First-principles data

Crystal & Symmetry & Method & B$_0$ [GPa] & expt. \\
\hline
rhombohedral BiSb$_2$As & R3m & r2SCAN+rVV10 & 31 & - \\
ZrV4Mo & F-43m & GAM & 172 & - \\
trigonal AlMoGe & P3$_2$12 & r2SCAN & 176 & - \\
orthorhombic SnLiAsTe & I2$_1$2$_1$2$_1$ & r2SCAN+rVV10 & 32 & - \\
orthorhombic AlMnTa & Imma & r2SCAN & 149 & - \\
tetragonal HfYGe & P4/nmm & PBEsol & 92 & - \\
monoclinic Sn$_3$BaS$_4$ & P2$_1$/c & r2SCAN+rVV10 & 35 & - \\
FePt9Ga2 & P4/mmm & r2SCAN & 243 & - \\
Cu2Fe5(PO4)6 & P-1 & r2SCAN+U & 121 & - \\
L12 Al$_3$Tm & - & r2SCAN & 87 & - \\
tetragonal CuTiGe & P4/nmm & r2SCAN & 147 & - \\
monoclinic La$_5$B$_2$O$_2$N$_4$ & C2/m & PBEsol & 140 & - \\
orthorhombic BeRu$_2$Dy$_2$Si$_3$ & Amm2 & r2SCAN & 127 & - \\
dolomite-type MnSnB$_2$O$_6$ & - & r2SCAN+U & 153 & - \\
rock salt rubidium fluoride & - & r2SCAN, Reuss's bound at 300 K & 26 & bulk modulus 26.2 GPa \\
BeGeAs2 & Pna21 & r2SCAN & 76 & - \\
CuC2O2N2H10Cl2 & P-1 & r2SCAN+rVV10 & 22 & - \\
tetragonal Al$_2$W$_2$MoTa$_3$ & I4mm & PBEsol & 212 & - \\
triclinic CoCuAs$_2$O$_7$ & P1 & r2SCAN+U & 108 & - \\
V3Rh2Ir & Cmmm & r2SCAN & 234 & - \\
tetragonal AuAg$_2$Y$_3$ & P4/mmm & r2SCAN & 79 & - \\
queitite (Pb$_4$Zn$_2$Si$_3$O$_{15}$S) & - & r2SCAN & 54 & - \\
Ag₁₁BeMg₄ & P4mm, #99 & r2SCAN & 89 & - \\
hexagonal Ti$_3$InN$_2$ & P6$_3$/mmc & r2SCAN & 179 & - \\